BaAg₂Ga (space group P6₃/mmc)
functional: r²SCAN
permittivity at 633 nm (ε1): -6.0
permittivity at 633 nm (ε2): 11

NaOsOCl₄ (space group C2/m)
functional: r²SCAN+rVV10
theoretical layer band gap: 0.54 eV
theoretical layer least direct gap: 0.54 eV
theoretical layer band gap with spin-orbit coupling: 0.48 eV

Y₂NiGa₇ (space group P4mm)
functional: r²SCAN
reflectance (450 nm): 60 %
reflectance (550 nm): 62 %
reflectance (633 nm): 62 %
reflectance (650 nm): 63 %

LuAM (Lu₄Al₂O₉) (space group P2₁/c)
functional: r²SCAN
elastic constant (C11): 249 GPa
elastic constant (C12): 87.9 GPa
elastic constant (C13): 102 GPa
elastic constant (C22): 272 GPa
elastic constant (C23): 109 GPa
elastic constant (C33): 247 GPa

CsScSe₂ (space group C2/c)
functional: PET-OMAD-S (machine-learned potential)
lowest optical phonon at the zone centre (negative if imaginary): 10.70 cm⁻¹

SmMoO₄Br (space group P1̄)
functional: r²SCAN
remark: 4f levels left out
energy above hull: 0.0 meV/atom
density: 5.02 g/cm³

CrVO4-type ferric vanadate
functional: r²SCAN+U
mean spins with what they induce (Fe): 5 μB

T′-neodymium cuprate
functional: r²SCAN
formation energy: -2.84 eV/atom